Simulation summary

* Y2Au3Zn (Fmmm): DFT (r2SCAN) real part of the dielectric function at 633 nm -8.6, imaginary relative permittivity (2nk) at 633 nm 12
* GaAg$_3$Mg$_2$ (P2/m, no. 10): DFT (r2SCAN) real part of the dielectric function at 633 nm -15, imaginary relative permittivity (2nk) at 633 nm 23
* Ta$_2$BS (P6$_3$/mmc, no. 194): DFT (r2SCAN) real part of the dielectric function at 633 nm -2.7, imaginary relative permittivity (2nk) at 633 nm 13
* Ir$_3$Nb$_2$Mg (P4/mmm, no. 123): DFT (r2SCAN) real part of the dielectric function at 633 nm 7.1, imaginary relative permittivity (2nk) at 633 nm 26
* ZnCuSe$_2$ (Pmn2$_1$, no. 31): DFT (r2SCAN) real part of the dielectric function at 633 nm -0.40, imaginary relative permittivity (2nk) at 633 nm 1.6
* InAu$_2$CaBa (I$\bar{4}$m2, no. 119): DFT (r2SCAN) real part of the dielectric function at 633 nm -9.0, imaginary relative permittivity (2nk) at 633 nm 14
* filled β-Mn-type Ni$_2$Mo$_3$N: DFT (r2SCAN) real part of the dielectric function at 633 nm 0.54, imaginary relative permittivity (2nk) at 633 nm 39
* V$_3$Ta$_2$Si (R$\bar{3}$m, no. 166): DFT (r2SCAN) real part of the dielectric function at 633 nm 6.1, imaginary relative permittivity (2nk) at 633 nm 28
* Sc4CuZn (P4/mmm): DFT (r2SCAN) real part of the dielectric function at 633 nm -0.21, imaginary relative permittivity (2nk) at 633 nm 14
* InNi$_2$Si (P6$_3$/mmc, no. 194): DFT (r2SCAN) real part of the dielectric function at 633 nm -3.2, imaginary relative permittivity (2nk) at 633 nm 21
* ScHfAl (P63/mmc): DFT (r2SCAN) real part of the dielectric function at 633 nm 1.2, imaginary relative permittivity (2nk) at 633 nm 13